Task: estimate the HSE06 result for S on the O site paired with a Si vacancy (SO–VSi) in α-quartz SiO₂ (P3₂21).
Answer: metastable (2+/+) CTL above the VBM 4.97 eV, metastable (2+/+) CTL below the CBM 2.81 eV, metastable (+/0) CTL above the VBM 2.70 eV, metastable (+/0) CTL below the CBM 5.08 eV, metastable (0/−) CTL above the VBM 5.61 eV and metastable (0/−) CTL below the CBM 2.18 eV